Formula, Space group, Functional, Lightness in the CIE L*a*b* color space, a* (CIELAB colour), Colour coordinate b*, "CIE 1976 a,b chroma"
Co2Pd2Pt, "Immm, orthorhombic", r²SCAN, 85, 0.00, 2, 2
NaTl-type LiCd, Fd-3m, r²SCAN, 93, -14, 59, 61
CaAu2ZnAl, I-4m2, r²SCAN, 90, -2, 6, 6
Cu9Zn2Ga, P4/mmm, r²SCAN, 86, 9, 13, 16
Ti4WRu5, "P4/mmm, tetragonal", r²SCAN, 81, 0.00, -4, 4
LaRhIn, "P-62m, hexagonal", r²SCAN, 78, 0.00, -1, 1
Hf2ZrTaN, "P4/mmm, tetragonal", r²SCAN, 78, -1, 5, 5
Pd3PtSe8, "R-3m, rhombohedral", r2SCAN+rVV10, 77, -1, 1, 1
BaIn5, "Cmmm, orthorhombic", r²SCAN, 90, -1, 4, 4
LaNiIn, "C2/m, monoclinic", r²SCAN, 76, 3, -2, 4
TaVC, "P3m1, trigonal", r²SCAN, 77, -1, 1, 1
FeIr3, "P4/mmm, tetragonal", r²SCAN, 87, 1, 1, 1
La2MgAl3, "R-3m, rhombohedral", r²SCAN, 84, -3, 1, 3
Ti4C3, R-3m, r²SCAN, 74, 3, -1, 3
Ba4TeSeI2, "P2/m, monoclinic", r2SCAN+rVV10, 22, 4, -17, 18
CaLaPtCu, "F-43m, cubic", r²SCAN, 76, -11, 9, 14